r2SCAN+U run on MgCoMo4O8 in F-43m finished: unit cell volume (Z = 4) = 677.6 Å³
r2SCAN-L run on simple hexagonal Sn finished: unit cell volume (1 atom) = 27.74 Å³
GGA-PBEsol run on CoAg5 in Cmmm (remark: not the ground state) finished: unit cell volume = 189.0 Å³, number of formula units Z = 2
WC run on In2GaN2Sb in P3m1 finished: unit cell volume = 113.5 Å³, number of formula units Z = 1